In₄Pt₂YCa [Amm2] | r²SCAN | energy above hull 8 meV/atom | cohesive energy 4.24 eV/atom | states at Fermi level 0.43 per eV per atom | unenhanced Sommerfeld coefficient 8.08 mJ/(mol K²) | density 9.10 g/cm³ | formation energy with spin-orbit coupling -0.841 eV/atom